formula	symmetry	theory	result
perovskite zinc metagermanate	Pnma	HSE	conventional cell volume (Z = 4) 184.9 Å³
Sn$_{3}$Pb$_{3}$Se$_{2}$Te$_{4}$	Cm	r2SCAN+rVV10	conventional cell volume (24 atoms) 751.0 Å³
FeIn$_{4}$Si$_{5}$	P3m1	r²SCAN	conventional cell volume 1684 Å³; number of formula units Z 8
Tb$_{2}$RuPt	P4/mmm	r2SCAN+rVV10	conventional cell volume 80.40 Å³; number of formula units Z 1